Calculated properties

triclinic Au2AlGaSSe3 (No. 1) was studied in DFT-PBEsol, where its cell volume V (8 atoms) equals 181.4 Å³.